## GaGeTe (space group #12)
DFT-LDA results
cell volume: 318.8 Å³
number of atoms in the cell: 12

## LiAlF<sub>4</sub> (space group #36)
r²SCAN results
cell volume: 260.2 Å³
number of formula units Z: 4

## CdCl2-type CoCl<sub>2</sub> (space group #166)
r2SCAN+rVV10 results
cell volume (hexagonal axes): 184.2 Å³
number of formula units Z: 3

## NiPt<sub>2</sub> (space group #225)
GGA-PBEsol results
cell volume: 182.9 Å³
number of formula units Z: 4

## Ca<sub>3</sub>Cu<sub>2</sub>Zn<sub>2</sub>P<sub>4</sub> (space group #164)
PET-OMAD-S (machine-learned potential) results
cell volume: 199.3 Å³
number of formula units Z: 1

## BaPt<sub>2</sub>Ga<sub>2</sub> (space group #14)
r²SCAN results
cell volume: 458.0 Å³
number of atoms in the cell: 20

## PbB<sub>2</sub>CGe (space group #46)
MACE-MPA-0 (machine-learned potential) results
cell volume (20 atoms): 318.5 Å³

## GeSi3O8 (space group C2)
GGA-PBE results
cell volume: 367.0 Å³
number of formula units Z: 2